DFT-PBEsol run on Cs3RbK2Au3Cl3 (Cm) finished: conventional cell volume = 926.5 Å³, number of formula units Z = 2
DFT (LDA) run on MoW2Al6 (C222) finished: conventional cell volume (18 atoms) = 266.3 Å³
r2SCANh run on stannite CdCu2S4Sn finished: unit cell volume (Z = 2) = 338.7 Å³, volume per atom = 21.17 Å³
DFT-r2SCAN run on In2Se2S (P61) finished: volume of the unit cell (Z = 6) = 864.6 Å³, volume per atom = 28.82 Å³
r2SCAN+rVV10 run on SbSeY (I4/mmm, #139) finished: cell volume V (12 atoms) = 302.2 Å³, volume per atom = 25.18 Å³
r2SCAN+D3(BJ) run on ZrTe2 (zirconium telluride) (R-3m, #166) finished: cell volume (hexagonal axes, Z = 3) = 287.7 Å³, volume per atom = 31.96 Å³
DFT-r2SCAN run on intermetallic Mg2RuSn (F-43m, #216) finished: cell volume (Z = 4) = 278.2 Å³
r2SCAN+D3(BJ) run on InSb2S4F (C2/m) finished: unit cell volume (32 atoms) = 724.8 Å³
r2SCAN+SOC run on HfZrNbN3 (hafnium zirconium niobium nitride) (P3m1, #156) finished: cell volume V = 137.4 Å³, number of atoms in the cell = 12
DFT-r2SCAN run on HoMgRuH6 (F-43m) finished: unit cell volume (Z = 4) = 318.6 Å³
DFT-r2SCAN run on MnFeN (manganese iron nitride) (Pmn2_1, #31) finished: cell volume (6 atoms) = 62.82 Å³
DFT-PBEsol run on CS2Sc4Se (P-1, #2) finished: unit cell volume (16 atoms) = 264.8 Å³, volume per atom = 16.55 Å³
DFT-HSE06 run on RaZn2O3 (Immm) finished: volume of the unit cell (12 atoms) = 165.7 Å³
PET-OMat-S (machine-learned potential) run on RhAl6Ge2 (rhodium aluminum germanide) (P-62m, #189) finished: unit cell volume = 151.3 Å³, number of formula units Z = 1
DFT-r2SCAN run on intermetallic HfV2In4 (I4/mmm, #139) finished: volume of the conventional unit cell (Z = 2) = 269.3 Å³
DFT (LDA) run on MgS (magnesium sulfide) (P6_3mc, #186) finished: volume of the unit cell = 179.3 Å³, number of formula units Z = 4
DFT-r2SCAN run on Ca3PdN (Pnma) finished: unit cell volume (20 atoms) = 433.6 Å³
DFT-r2SCAN run on Y3AlO6 (yttrium aluminum oxide) (Cmc2_1, #36) finished: cell volume V = 521.6 Å³, number of atoms in the cell = 40
AM05 run on L12 AlNi3 finished: volume of the conventional unit cell = 43.50 Å³, number of formula units Z = 1
PET-OMat-S (machine-learned potential) run on RbKNa2Se2 (P4mm) finished: unit cell volume = 185.9 Å³, number of formula units Z = 1
r2SCAN+rVV10 run on NbNiTe5 (niobium nickel telluride) (Cmcm, #63) finished: volume of the unit cell (Z = 4) = 744.8 Å³, volume per atom = 26.60 Å³
r2SCAN+U run on CoTeO4 (P21/c) finished: volume of the conventional unit cell (12 atoms) = 134.5 Å³
DFT-PBEsol run on La2Pd6Al (R-3m) finished: conventional cell volume (hexagonal axes, Z = 3) = 501.6 Å³
DFT-PBEsol run on SSe3Zn4 (P3m1, #156) finished: cell volume V = 172.5 Å³, number of atoms in the cell = 8, volume per atom = 21.56 Å³